When cubic Cs2NaYbBr6 in Fm-3m is calculated with r2SCAN+rVV10, the electron band mass is 39.00 m₀.
When the (001) facet of monoclinic barium titanate (BaTiO3) in P21/m (12.6 Å film) is calculated with r²SCAN, the E_vac − E_CBM is 1.15 eV. In experiments on BaTiO3 (phase not stated), the surface electron affinity is 3.82 eV (conduction band minimum relative to vacuum).
When LaIr2As2 in P4/nmm is calculated with r²SCAN, the asymmetry parameter of the electric field gradient at La is 0.00.
When MgMn2FeC in P4/mmm is calculated with r²SCAN, the ρλ figure of merit along the worst transport axis is 25.6 ×10⁻¹⁶ Ω m².
We ran rev-vdW-DF2 on tetragonal Y4ZnSi3 in P4/mmm and found that its theoretical band-gap energy is 0.00 eV.
When GaH3 in Immm (on the lattice of AlH3) is calculated with HSE06+D3(BJ), the theoretical band-gap energy is 0.00 eV.
We ran r2SCAN+U+rVV10 on monoclinic Cu3NiCl8 in C2/m and found that its ΔEf is -0.79 eV per atom.
When La2IrO5 in I4/m is calculated with r²SCAN, the average partial charge on lanthanum by Bader partitioning is 2.18 e, the average partial charge on iridium by Bader partitioning is 1.51 e and the average partial charge on oxygen by Bader partitioning is -1.18 e.
We ran HSE06+SOC on electron carriers in trigonal BaSr2As2 in P-3m1 and found that its S (900 K, doping 1e+18 cm⁻³) is -700 μV/K, its S (900 K, doping 1e+19 cm⁻³) is -502 μV/K, its S (900 K, doping 1e+20 cm⁻³) is -307 μV/K and its S (900 K, doping 1e+21 cm⁻³) is -132 μV/K.
When triclinic Am4Se7S in P1 is calculated with HSE, the theoretical band-gap energy is 0.00 eV.
We ran r²SCAN on cubic Na3BiO3 in I-43m (remark: signs depend on the cell's orientation) and found that its ionic contribution to the Pockels coefficient r41 is 0.16 pm/V.
We ran r²SCAN on orthorhombic magnesium germanium nitride (at 300 K) and found that its third-order anharmonic force in classically sampled thermal configurations as a percent of the harmonic force is 14, its four-phonon percentage of the total scattering rate of heat-carrying phonons is 2 and its coherence contribution to lattice thermal conductivity in percent is 0.00.
We ran HSE on a chalcopyrite magnesium germanium arsenide(101) slab (outermost layer a half layer of As, subsurface Mg, from the bulk band edges) and found that its E_vac − E_CBM is 3.32 eV.
When monoclinic Ac2ScVO6 in P21/c is calculated with r2SCAN+U, the conduction-band density-of-states effective mass is 2.9 m₀, the effective conduction band density of states (300 K) is 1.2e+20 per cm³, the energy difference from the first conduction band to the next with the same spin is 0.93 eV, the hole effective mass mh* is 16 m₀, the mdh* is 17 m₀ and the effective density of states for holes at room temperature is 1.7e+21 per cm³.
We ran r²SCAN on V4Rh5In in P4/mmm and found that its ε2^inter(0.5 eV) is 67, its ε2^inter(0.75 eV) is 51, its ε2^inter(1 eV) is 47, its ε2^inter(1.25 eV) is 47, its ε2^inter(1.5 eV) is 42 and its ε2^inter(2 eV) is 35.
When hexagonal Sc2Fe3Ru in P63/mmc is calculated with r²SCAN, the shear modulus G is 63 GPa.
When Ac2BiIrO8 in P-1 is calculated with r2SCAN shifted to the HSE06 gap, the index of refraction at 25° to the a-axis for a wavelength of 589 nm is 2.18, the n(589 nm) at 38° from the b axis is 2.52 and the refractive index (589 nm, 4° from c) is 2.69.
We ran vdW-DF3-opt2 on a neutral In interstitial in InBi4Se7 in P-3m1 (36-atom cell) and found that its density of states within about 0.4 eV of the Fermi energy is 0.264 states/eV per atom.
When AgGa3As2Te2 in P-4m2 (on the lattice of AgAl3As2Te2) is calculated with GGA-PBEsol, the lowest zone-center optical phonon frequency (negative if imaginary) is 28.42 cm^-1.
We ran HSE on NiAl4Pb in P4/mmm and found that its mean atomic volume is 19.2 Å3/atom.
When H at the O position in a-Zr33.33O66.67 (at.%) is calculated with HSE (remark: this method failed its lab check; a learned potential made the glass), the standard deviation of the (+1/0) charge transition level above the VBM across sites is 0.14 eV and the standard deviation of the (0/-1) charge transition level above the VBM across sites is 0.24 eV.
When trigonal CsLaPbF6 in P31c (P3 order with 100% unlike pairs) is calculated with TASK (remark: doubtful), the hole conductivity effective mass (directional harmonic mean) is 8.214 m₀.
We ran r²SCAN on tetragonal NbV3Ru4 in P4/mmm and found that its shear modulus G is 96.7 GPa, its Young's modulus is 257 GPa, its Poisson's ratio is 0.33, its density is 9.62 g/cc, its bulk modulus −V(∂P/∂V) is 252 GPa and its universal anisotropy is 0.05.
When tetragonal Rb2O8IBr in I-4m2 (at 5 GPa) is calculated with GGA-PBEsol, the theoretical minimum direct band gap is 2.277 eV.